{"compound": "Nd4MnOSe6", "space_group": "P63mc, hexagonal", "method": "r²SCAN", "r.m.s. amplitude of thermal vibration of Se along the c-axis at T = 298 K [Å]": 0.103, "root-mean-square displacement of selenium perpendicular to the c axis at 298 K [Å]": 0.109}
{"compound": "ScTaO4", "space_group": "Pnc2, orthorhombic", "method": "r²SCAN", "O a-axis RMS displacement at 298 K [Å]": 0.072, "rms displacement of O along the b axis at 298 K [Å]": 0.075, "r.m.s. amplitude of thermal vibration of O along the c-axis at T = 298 K [Å]": 0.074}
{"compound": "Li2ZnBr4", "space_group": "Pnma, orthorhombic", "method": "r²SCAN", "Li a-axis RMS displacement at 298 K [Å]": 0.210, "rms displacement of Li along the b axis at 298 K [Å]": 0.216, "r.m.s. amplitude of thermal vibration of Li along the c-axis at T = 298 K [Å]": 0.203, "Zn a-axis RMS displacement at 298 K [Å]": 0.154, "rms displacement of Zn along the b axis at 298 K [Å]": 0.155, "r.m.s. amplitude of thermal vibration of Zn along the c-axis at T = 298 K [Å]": 0.123}
{"compound": "TlAgI2", "space_group": "I4/mcm, tetragonal", "method": "r2SCAN+rVV10", "r.m.s. amplitude of thermal vibration of Tl along the c-axis at T = 298 K [Å]": 0.177, "root-mean-square displacement of thallium perpendicular to the c axis at 298 K [Å]": 0.206, "r.m.s. amplitude of thermal vibration of Ag along the c-axis at T = 298 K [Å]": 0.163, "root-mean-square displacement of silver perpendicular to the c axis at 298 K [Å]": 0.232, "r.m.s. amplitude of thermal vibration of I along the c-axis at T = 298 K [Å]": 0.158, "root-mean-square displacement of iodine perpendicular to the c axis at 298 K [Å]": 0.153}
{"compound": "ordered CuIn0.5Al0.5Te2", "space_group": "I-4, tetragonal", "method": "r2SCAN+rVV10", "r.m.s. amplitude of thermal vibration of Te along the c-axis at T = 298 K [Å]": 0.106, "root-mean-square displacement of tellurium perpendicular to the c axis at 298 K [Å]": 0.105}
{"compound": "Cs2VF6", "space_group": "Cmcm", "method": "r2SCAN+U", "Cs a-axis RMS displacement at 298 K [Å]": 0.133, "rms displacement of Cs along the b axis at 298 K [Å]": 0.143, "r.m.s. amplitude of thermal vibration of Cs along the c-axis at T = 298 K [Å]": 0.151, "V a-axis RMS displacement at 298 K [Å]": 0.106, "rms displacement of V along the b axis at 298 K [Å]": 0.121, "r.m.s. amplitude of thermal vibration of V along the c-axis at T = 298 K [Å]": 0.121}
{"compound": "RbEr2Cu3S5", "space_group": "Cmcm, orthorhombic", "method": "r²SCAN", "Rb a-axis RMS displacement at 298 K [Å]": 0.127, "rms displacement of Rb along the b axis at 298 K [Å]": 0.117, "r.m.s. amplitude of thermal vibration of Rb along the c-axis at T = 298 K [Å]": 0.115, "Er a-axis RMS displacement at 298 K [Å]": 0.080, "rms displacement of Er along the b axis at 298 K [Å]": 0.091, "r.m.s. amplitude of thermal vibration of Er along the c-axis at T = 298 K [Å]": 0.079}
{"compound": "Sr4RhTaO8", "space_group": "Cmmm, orthorhombic", "method": "r²SCAN", "Sr a-axis RMS displacement at 298 K [Å]": 0.093, "rms displacement of Sr along the b axis at 298 K [Å]": 0.067, "r.m.s. amplitude of thermal vibration of Sr along the c-axis at T = 298 K [Å]": 0.093, "Rh a-axis RMS displacement at 298 K [Å]": 0.047, "rms displacement of Rh along the b axis at 298 K [Å]": 0.057, "r.m.s. amplitude of thermal vibration of Rh along the c-axis at T = 298 K [Å]": 0.047}
{"compound": "AgCd2InS4", "space_group": "I-42m, tetragonal", "method": "r2SCAN+rVV10", "r.m.s. amplitude of thermal vibration of S along the c-axis at T = 298 K [Å]": 0.128, "root-mean-square displacement of sulfur perpendicular to the c axis at 298 K [Å]": 0.125}
{"compound": "Zr6CuBi2", "space_group": "P-62m, hexagonal", "method": "r²SCAN", "r.m.s. amplitude of thermal vibration of Zr along the c-axis at T = 298 K [Å]": 0.082, "root-mean-square displacement of zirconium perpendicular to the c axis at 298 K [Å]": 0.072, "r.m.s. amplitude of thermal vibration of Cu along the c-axis at T = 298 K [Å]": 0.077, "root-mean-square displacement of copper perpendicular to the c axis at 298 K [Å]": 0.087, "r.m.s. amplitude of thermal vibration of Bi along the c-axis at T = 298 K [Å]": 0.073, "root-mean-square displacement of bismuth perpendicular to the c axis at 298 K [Å]": 0.070}
{"compound": "AuAlS2", "space_group": "P63/mmc, hexagonal", "method": "r²SCAN", "r.m.s. amplitude of thermal vibration of Au along the c-axis at T = 298 K [Å]": 0.072, "root-mean-square displacement of gold perpendicular to the c axis at 298 K [Å]": 0.142, "r.m.s. amplitude of thermal vibration of Al along the c-axis at T = 298 K [Å]": 0.090, "root-mean-square displacement of aluminum perpendicular to the c axis at 298 K [Å]": 0.085, "r.m.s. amplitude of thermal vibration of S along the c-axis at T = 298 K [Å]": 0.070, "root-mean-square displacement of sulfur perpendicular to the c axis at 298 K [Å]": 0.086}
{"compound": "Ca2CrSbO6", "space_group": "P21/m", "method": "r2SCAN+U", "Ca a-axis RMS displacement at 298 K [Å]": 0.080, "rms displacement of Ca along the b axis at 298 K [Å]": 0.079, "r.m.s. amplitude of thermal vibration of Ca along the c-axis at T = 298 K [Å]": 0.076, "Cr a-axis RMS displacement at 298 K [Å]": 0.056, "rms displacement of Cr along the b axis at 298 K [Å]": 0.055, "r.m.s. amplitude of thermal vibration of Cr along the c-axis at T = 298 K [Å]": 0.056}
{"compound": "TlGeS2", "space_group": "Pnma", "method": "r2SCAN+rVV10", "S a-axis RMS displacement at 298 K [Å]": 0.139, "rms displacement of S along the b axis at 298 K [Å]": 0.141, "r.m.s. amplitude of thermal vibration of S along the c-axis at T = 298 K [Å]": 0.144}
{"compound": "MnPO3F·2H2O", "space_group": "P-1, triclinic", "method": "r2SCAN+U+rVV10", "F a-axis RMS displacement at 298 K [Å]": 0.154, "rms displacement of F along the b axis at 298 K [Å]": 0.147, "r.m.s. amplitude of thermal vibration of F along the c-axis at T = 298 K [Å]": 0.108}
{"compound": "PbMn(SO4)2", "space_group": "P43212, tetragonal", "method": "r2SCAN+U", "r.m.s. amplitude of thermal vibration of O along the c-axis at T = 298 K [Å]": 0.134, "root-mean-square displacement of oxygen perpendicular to the c axis at 298 K [Å]": 0.131}
{"compound": "BiSb2Te3", "space_group": "P-3m1, trigonal", "method": "r2SCAN+rVV10", "r.m.s. amplitude of thermal vibration of Bi along the c-axis at T = 298 K [Å]": 0.141, "root-mean-square displacement of bismuth perpendicular to the c axis at 298 K [Å]": 0.110, "r.m.s. amplitude of thermal vibration of Sb along the c-axis at T = 298 K [Å]": 0.141, "root-mean-square displacement of antimony perpendicular to the c axis at 298 K [Å]": 0.110, "r.m.s. amplitude of thermal vibration of Te along the c-axis at T = 298 K [Å]": 0.117, "root-mean-square displacement of tellurium perpendicular to the c axis at 298 K [Å]": 0.102}
{"compound": "ordered Na2AgAs0.5P0.5", "space_group": "Amm2, orthorhombic", "method": "r²SCAN", "As a-axis RMS displacement at 298 K [Å]": 0.117, "rms displacement of As along the b axis at 298 K [Å]": 0.127, "r.m.s. amplitude of thermal vibration of As along the c-axis at T = 298 K [Å]": 0.098, "P a-axis RMS displacement at 298 K [Å]": 0.119, "rms displacement of P along the b axis at 298 K [Å]": 0.133, "r.m.s. amplitude of thermal vibration of P along the c-axis at T = 298 K [Å]": 0.099}
{"compound": "BaTaSbO6", "space_group": "P-31c, trigonal", "method": "r²SCAN", "r.m.s. amplitude of thermal vibration of Ba along the c-axis at T = 298 K [Å]": 0.083, "root-mean-square displacement of barium perpendicular to the c axis at 298 K [Å]": 0.113, "r.m.s. amplitude of thermal vibration of Ta along the c-axis at T = 298 K [Å]": 0.103, "root-mean-square displacement of tantalum perpendicular to the c axis at 298 K [Å]": 0.071, "r.m.s. amplitude of thermal vibration of Sb along the c-axis at T = 298 K [Å]": 0.086, "root-mean-square displacement of antimony perpendicular to the c axis at 298 K [Å]": 0.071}
{"compound": "RbTbCdTe3", "space_group": "Cmcm, orthorhombic", "method": "r2SCAN+rVV10", "Cd a-axis RMS displacement at 298 K [Å]": 0.126, "rms displacement of Cd along the b axis at 298 K [Å]": 0.153, "r.m.s. amplitude of thermal vibration of Cd along the c-axis at T = 298 K [Å]": 0.119, "Te a-axis RMS displacement at 298 K [Å]": 0.113, "rms displacement of Te along the b axis at 298 K [Å]": 0.126, "r.m.s. amplitude of thermal vibration of Te along the c-axis at T = 298 K [Å]": 0.119}
{"compound": "Ag2Mg3F8", "space_group": "C2/m, monoclinic", "method": "r²SCAN", "Ag a-axis RMS displacement at 298 K [Å]": 0.112, "rms displacement of Ag along the b axis at 298 K [Å]": 0.138, "r.m.s. amplitude of thermal vibration of Ag along the c-axis at T = 298 K [Å]": 0.136, "Mg a-axis RMS displacement at 298 K [Å]": 0.116, "rms displacement of Mg along the b axis at 298 K [Å]": 0.097, "r.m.s. amplitude of thermal vibration of Mg along the c-axis at T = 298 K [Å]": 0.096}
{"compound": "InS", "space_group": "P63/mmc, hexagonal", "method": "r2SCAN+rVV10", "r.m.s. amplitude of thermal vibration of In along the c-axis at T = 298 K [Å]": 0.131, "root-mean-square displacement of indium perpendicular to the c axis at 298 K [Å]": 0.110, "r.m.s. amplitude of thermal vibration of S along the c-axis at T = 298 K [Å]": 0.127, "root-mean-square displacement of sulfur perpendicular to the c axis at 298 K [Å]": 0.107}
{"compound": "Ca(OH)2", "space_group": "C2/c, monoclinic", "method": "r²SCAN", "H a-axis RMS displacement at 298 K [Å]": 0.172, "rms displacement of H along the b axis at 298 K [Å]": 0.184, "r.m.s. amplitude of thermal vibration of H along the c-axis at T = 298 K [Å]": 0.206}
{"compound": "NdFeO3", "space_group": "Pnma", "method": "r2SCAN+U", "O a-axis RMS displacement at 298 K [Å]": 0.078, "rms displacement of O along the b axis at 298 K [Å]": 0.077, "r.m.s. amplitude of thermal vibration of O along the c-axis at T = 298 K [Å]": 0.077}
{"compound": "V3Te2", "space_group": "I4/mmm, tetragonal", "method": "r2SCAN+rVV10", "r.m.s. amplitude of thermal vibration of V along the c-axis at T = 298 K [Å]": 0.090, "root-mean-square displacement of vanadium perpendicular to the c axis at 298 K [Å]": 0.090, "r.m.s. amplitude of thermal vibration of Te along the c-axis at T = 298 K [Å]": 0.095, "root-mean-square displacement of tellurium perpendicular to the c axis at 298 K [Å]": 0.090}
{"compound": "Sr2Mn2O5", "space_group": "Pbam, orthorhombic", "method": "r2SCAN+U", "O a-axis RMS displacement at 298 K [Å]": 0.088, "rms displacement of O along the b axis at 298 K [Å]": 0.088, "r.m.s. amplitude of thermal vibration of O along the c-axis at T = 298 K [Å]": 0.076}
{"compound": "NaGeNbO5", "space_group": "P21/c, monoclinic", "method": "r²SCAN", "Nb a-axis RMS displacement at 298 K [Å]": 0.073, "rms displacement of Nb along the b axis at 298 K [Å]": 0.068, "r.m.s. amplitude of thermal vibration of Nb along the c-axis at T = 298 K [Å]": 0.067, "O a-axis RMS displacement at 298 K [Å]": 0.094, "rms displacement of O along the b axis at 298 K [Å]": 0.091, "r.m.s. amplitude of thermal vibration of O along the c-axis at T = 298 K [Å]": 0.098}
{"compound": "ScHBrCl", "space_group": "P63mc, hexagonal", "method": "r2SCAN+rVV10", "r.m.s. amplitude of thermal vibration of Sc along the c-axis at T = 298 K [Å]": 0.106, "root-mean-square displacement of scandium perpendicular to the c axis at 298 K [Å]": 0.079, "r.m.s. amplitude of thermal vibration of H along the c-axis at T = 298 K [Å]": 0.163, "root-mean-square displacement of hydrogen perpendicular to the c axis at 298 K [Å]": 0.133, "r.m.s. amplitude of thermal vibration of Br along the c-axis at T = 298 K [Å]": 0.105, "root-mean-square displacement of bromine perpendicular to the c axis at 298 K [Å]": 0.093}
{"compound": "Sr3Ta6Si4O26", "space_group": "P-62m, hexagonal", "method": "r²SCAN", "r.m.s. amplitude of thermal vibration of Sr along the c-axis at T = 298 K [Å]": 0.110, "root-mean-square displacement of strontium perpendicular to the c axis at 298 K [Å]": 0.132, "r.m.s. amplitude of thermal vibration of Ta along the c-axis at T = 298 K [Å]": 0.065, "root-mean-square displacement of tantalum perpendicular to the c axis at 298 K [Å]": 0.065, "r.m.s. amplitude of thermal vibration of Si along the c-axis at T = 298 K [Å]": 0.063, "root-mean-square displacement of silicon perpendicular to the c axis at 298 K [Å]": 0.065}
{"compound": "Mg2MnNb2O8", "space_group": "C2/c, monoclinic", "method": "r2SCAN+U", "Mg a-axis RMS displacement at 298 K [Å]": 0.087, "rms displacement of Mg along the b axis at 298 K [Å]": 0.073, "r.m.s. amplitude of thermal vibration of Mg along the c-axis at T = 298 K [Å]": 0.071, "Mn a-axis RMS displacement at 298 K [Å]": 0.081, "rms displacement of Mn along the b axis at 298 K [Å]": 0.084, "r.m.s. amplitude of thermal vibration of Mn along the c-axis at T = 298 K [Å]": 0.077}
{"compound": "K4BeAs2", "space_group": "R-3m, rhombohedral", "method": "r2SCAN+rVV10", "r.m.s. amplitude of thermal vibration of K along the c-axis at T = 298 K [Å]": 0.201, "root-mean-square displacement of potassium perpendicular to the c axis at 298 K [Å]": 0.167, "r.m.s. amplitude of thermal vibration of Be along the c-axis at T = 298 K [Å]": 0.144, "root-mean-square displacement of beryllium perpendicular to the c axis at 298 K [Å]": 0.136, "r.m.s. amplitude of thermal vibration of As along the c-axis at T = 298 K [Å]": 0.138, "root-mean-square displacement of arsenic perpendicular to the c axis at 298 K [Å]": 0.160}
{"compound": "Rb2TlBi", "space_group": "P21/m, monoclinic", "method": "r2SCAN+rVV10", "Rb a-axis RMS displacement at 298 K [Å]": 0.187, "rms displacement of Rb along the b axis at 298 K [Å]": 0.193, "r.m.s. amplitude of thermal vibration of Rb along the c-axis at T = 298 K [Å]": 0.184, "Tl a-axis RMS displacement at 298 K [Å]": 0.173, "rms displacement of Tl along the b axis at 298 K [Å]": 0.169, "r.m.s. amplitude of thermal vibration of Tl along the c-axis at T = 298 K [Å]": 0.193}
{"compound": "Y4N2S3", "space_group": "C2/m, monoclinic", "method": "r²SCAN", "Y a-axis RMS displacement at 298 K [Å]": 0.074, "rms displacement of Y along the b axis at 298 K [Å]": 0.069, "r.m.s. amplitude of thermal vibration of Y along the c-axis at T = 298 K [Å]": 0.073, "N a-axis RMS displacement at 298 K [Å]": 0.085, "rms displacement of N along the b axis at 298 K [Å]": 0.075, "r.m.s. amplitude of thermal vibration of N along the c-axis at T = 298 K [Å]": 0.081}